Computed values

Ca8ZrTi15O40 [Cm, #8] | r2SCANh | unit cell volume 1644 Å³ | number of formula units Z 2 | volume per atom 12.84 Å³
Ga3As2Sb [Cm, #8] | PBE | unit cell volume (24 atoms) 622.9 Å³ | volume per atom 25.95 Å³
Pd2Au2Zn [I4/mmm, #139] | r2SCAN-L | unit cell volume (10 atoms) 159.4 Å³ | volume per atom 15.94 Å³
Tb2O(SeO3)2 [P4_2/ncm, #138] | r2SCAN | unit cell volume 586.5 Å³ | number of formula units Z 4
MoO2 [P6_3/mmc, #194] | r2SCAN+rVV10 | unit cell volume (6 atoms) 66.90 Å³
MgAuGa [P-62m, #189] | r2SCAN+rVV10 | unit cell volume 157.0 Å³ | number of atoms in the cell 9
ZnCd3Te4 [P-43m, #215] | LDA | unit cell volume (8 atoms) 250.5 Å³ | volume per atom 31.32 Å³
MoMn2Ga [Fm-3m, #225] | PBEsol | unit cell volume 199.4 Å³ | number of formula units Z 4
AcNb4O6 [P4/mmm, #123] | r2SCAN | unit cell volume 142.2 Å³ | number of formula units Z 1 | volume per atom 12.93 Å³
Ag2AlO4 [I41/a] | PBEsol | unit cell volume (Z = 4) 305.1 Å³
NaLiBeGeSe4 [I-4] | LDA | unit cell volume 349.2 Å³ | number of atoms in the cell 16 | volume per atom 21.83 Å³
GaAlO3 [R3m, #160] | r2SCAN | unit cell volume (hexagonal axes, Z = 3) 142.5 Å³
TaNbO5 [P21/m] | MACE-MPA-0+D3(BJ) (machine-learned potential) | unit cell volume (14 atoms) 199.5 Å³ | volume per atom 14.25 Å³
InGaAl2Sb4 [P-42m, #111] | LDA | unit cell volume 234.7 Å³ | number of formula units Z 1 | volume per atom 29.34 Å³
Sr2Hg3ZnGa4 [P-4m2] | PBEsol | unit cell volume 222.9 Å³ | number of atoms in the cell 10
TaNi2 [Fd-3m] | PBEsol | unit cell volume (Z = 8) 299.5 Å³ | volume per atom 12.48 Å³
Ga4SbN3 [P-43m, #215] | PBEsol | unit cell volume 119.8 Å³ | number of formula units Z 1
cubic SrHfO3 | LDA | unit cell volume 66.32 Å³ | number of formula units Z 1 | volume per atom 13.26 Å³
Mn4Fe2PbGa [P-4m2, #115] | SevenNet-l3i5 (machine-learned potential) (remark: not the ground state; doubtful: it relaxed to a cell whose proportions differ from the given one's by over 8%) | unit cell volume 111.6 Å³ | number of formula units Z 1 | volume per atom 13.95 Å³
Pb3SeTe2 [I4/mmm, #139] | PBEsol | unit cell volume (Z = 2) 379.5 Å³
PdSeBr3 [C2/c, #15] | r2SCAN+rVV10 | unit cell volume (40 atoms) 1253 Å³ | volume per atom 31.32 Å³
B2 RhAl [Pm-3m, #221] | r2SCAN | unit cell volume 26.40 Å³ | number of formula units Z 1 | volume per atom 13.20 Å³
InGa3AsSb3 [R3m] | r2SCAN+D3(BJ)-ATM | unit cell volume (hexagonal axes) 684.0 Å³ | number of formula units Z 3
In3NbS6 [Cm, #8] | r2SCAN+rVV10 | unit cell volume (Z = 6) 1403 Å³ | volume per atom 23.38 Å³
TaV3Fe4P4 [Pm, #6] | PBEsol | unit cell volume (12 atoms) 138.6 Å³
Ga6AlInP8 [Pm, #6] | PBE | unit cell volume (16 atoms) 344.0 Å³
LuInGa2O6 [R3, #146] | PET-MAD-S 1.6 (machine-learned potential) | unit cell volume (hexagonal axes, Z = 3) 339.5 Å³
ScCu2Zn [Fm-3m, #225] | PBEsol | unit cell volume (16 atoms) 226.0 Å³ | volume per atom 14.12 Å³
BaTaO3 [P63/mmc] | PBEsol | unit cell volume 287.9 Å³ | number of formula units Z 4
LiPa4O10 [I4/m, #87] | r2SCAN | unit cell volume (Z = 2) 386.1 Å³ | volume per atom 12.87 Å³
NiAl2Te4 [R-3m, #166] | r2SCAN+rVV10 | unit cell volume (hexagonal axes, Z = 3) 599.3 Å³
NiAs-type CrAs [P6_3/mmc, #194] | PBEsol | unit cell volume 61.27 Å³ | number of atoms in the cell 4 | volume per atom 15.32 Å³